r²SCAN disordered spins predicts that D019 Co$_3$Pt (transition: Curie) has a MFA Curie temperature from disordered spin configurations of 2417 K.